NaAlI4 [Pnma] by r2SCAN+rVV10 → second-order elastic constant C$_{44}$ 3.7 GPa, second-order elastic constant C$_{55}$ 6.9 GPa, second-order elastic constant C$_{66}$ 3.6 GPa
SrMgMn(PO4)2 [P-1] by r2SCAN+U → second-order elastic constant C$_{45}$ -4.3 GPa, second-order elastic constant C$_{46}$ 1.3 GPa, second-order elastic constant C$_{56}$ 3.8 GPa
Ba2ScAlSe5 [Cmc2_1] by r2SCAN+rVV10 and r2SCAN → second-order elastic constant C$_{11}$ 93.9 GPa, second-order elastic constant C$_{12}$ 25.5 GPa, second-order elastic constant C$_{13}$ 31.9 GPa, second-order elastic constant C$_{22}$ 56.4 GPa, second-order elastic constant C$_{23}$ 33.9 GPa, second-order elastic constant C$_{33}$ 60.3 GPa
NbRhS4 [Pmn21] by r2SCAN+rVV10 → second-order elastic constant C$_{44}$ 4.3 GPa, second-order elastic constant C$_{55}$ 16.8 GPa, second-order elastic constant C$_{66}$ 49.5 GPa
hafnium zirconium indium nitride (HfZr$_{2}$InN) [P4/mmm, #123] by r2SCAN (remark: elastically unstable) → second-order elastic constant C$_{11}$ 154 GPa, second-order elastic constant C$_{12}$ 160 GPa, second-order elastic constant C$_{13}$ 100 GPa, second-order elastic constant C$_{33}$ 312 GPa, second-order elastic constant C$_{44}$ 53.2 GPa, second-order elastic constant C$_{66}$ -1.1 GPa
palladium antimonide (Pd$_{5}$Sb) [C2/m, #12] by r2SCAN → second-order elastic constant C$_{46}$ -0.5 GPa
HfTeS4 [P2/m] by r2SCAN+rVV10 → second-order elastic constant C$_{11}$ 138 GPa, second-order elastic constant C$_{12}$ 28.0 GPa, second-order elastic constant C$_{13}$ 11.0 GPa, second-order elastic constant C$_{22}$ 131 GPa, second-order elastic constant C$_{23}$ 10.2 GPa, second-order elastic constant C$_{33}$ 30.6 GPa
Ca-Rh-Sn compound Ca$_{2}$RhSn$_{8}$ [P4/mmm, #123] by r2SCAN → second-order elastic constant C$_{11}$ 92.3 GPa, second-order elastic constant C$_{12}$ 45.9 GPa, second-order elastic constant C$_{13}$ 41.9 GPa, second-order elastic constant C$_{33}$ 92.6 GPa, second-order elastic constant C$_{44}$ 25.9 GPa, second-order elastic constant C$_{66}$ 33.1 GPa